Simulation summary

Compound	Symmetry	Theory	Remark	Result
trigonal RuCoRh	P3m1	PET-OMat-S (machine-learned potential)	-	volume of the conventional unit cell 39.00 Å³; number of formula units Z 1
monoclinic NiSi3P4	C2	PBE	-	volume of the conventional unit cell (Z = 4) 568.0 Å³
orthorhombic La3Y3Zn3AlGa2	Imm2	MACE-MPA-0 (machine-learned potential)	-	volume of the conventional unit cell 599.2 Å³; number of atoms in the cell 24; volume per atom 24.96 Å³
monoclinic Al24Ge5TcO48	P2/m	r2SCAN	-	volume of the conventional unit cell (78 atoms) 777.7 Å³; volume per atom 9.970 Å³
triclinic Hg4O3Br	P-1	r2SCAN+rVV10	-	volume of the conventional unit cell 318.2 Å³; number of atoms in the cell 16
triclinic Sc2Te5O13	P-1	r2SCAN+D4	-	volume of the conventional unit cell (40 atoms) 563.6 Å³; volume per atom 14.09 Å³
tetragonal VW4Si10	I4/mmm	PET-OMAD-S (machine-learned potential)	-	volume of the conventional unit cell (Z = 2) 396.4 Å³; volume per atom 13.21 Å³
orthorhombic silicon carbide	Cmmm	vdW-DF3-opt1	-	volume of the conventional unit cell 116.2 Å³; number of atoms in the cell 8
tetragonal ordered Si0.5Ge0.5	I-4m2	PBE	-	volume of the conventional unit cell 69.07 Å³; number of atoms in the cell 4; volume per atom 17.27 Å³
monoclinic Pb2BiTaO6	C2/m	rev-vdW-DF2	-	volume of the conventional unit cell (Z = 2) 308.7 Å³
rhombohedral Ca2Rh3Au	R-3m	r2SCAN	-	volume of the conventional unit cell (hexagonal axes, 18 atoms) 330.3 Å³
In4BiP3	P-43m	PBEsol	-	volume of the conventional unit cell (Z = 1) 225.5 Å³; volume per atom 28.18 Å³
tetragonal HgCu4	I4/m	PET-OMAD-S (machine-learned potential)	-	volume of the conventional unit cell 130.5 Å³; number of formula units Z 2
L10 PdCd	-	LDA	-	volume of the conventional unit cell (2 atoms) 31.77 Å³
monoclinic IrRhCo10Ni2	Pm	PBEsol	-	volume of the conventional unit cell 155.2 Å³; number of atoms in the cell 14
monoclinic Hf5ZrN5	C2/m	r2SCAN	-	volume of the conventional unit cell 279.4 Å³; number of formula units Z 2
orthorhombic Ag2Cu3	Fmmm	r2SCAN	-	volume of the conventional unit cell (20 atoms) 277.2 Å³
rock-salt calcium telluride	-	LAK	-	volume of the conventional unit cell 267.2 Å³; number of atoms in the cell 8; volume per atom 33.40 Å³
monoclinic Sr3Mg2Sb4	C2/m	r2SCAN+rVV10	-	volume of the conventional unit cell 570.2 Å³; number of atoms in the cell 18
rhombohedral La4Hf3O12	R-3	r2SCAN	-	volume of the conventional unit cell (hexagonal axes, 57 atoms) 779.2 Å³
monoclinic titania	C2/m	MS0	-	volume of the conventional unit cell (18 atoms) 213.1 Å³
triclinic Fe3Al2Ge3	P-1	r2SCAN	-	volume of the conventional unit cell (Z = 2) 212.8 Å³
Sc2SiAl	Pmma	SevenNet-0 (machine-learned potential)	doubtful: it relaxed to a cell whose proportions differ from the given one's by over 8%	volume of the conventional unit cell 148.1 Å³; number of formula units Z 2; volume per atom 18.51 Å³
NaGaO2	R3m	HSE06	-	volume of the conventional unit cell (hexagonal axes, Z = 3) 125.3 Å³